Computed values

Formula & Space group & Method & Unit-cell volume (10 atoms) [Å³] \\
\hline
BaSnZr2O6 & #123 & MACE-MPA-0 (machine-learned potential) & 150.8 \\